Pr₃RuI₃ (P2₁/m, no. 11) / r2SCAN+rVV10 / unit cell volume: 492.8 Å³ / number of formula units Z: 2
Hf₄RhIn (P4/mmm, no. 123) / PET-OMAD-S (machine-learned potential) / volume of the conventional unit cell (6 atoms): 119.8 Å³ / volume per atom: 19.97 Å³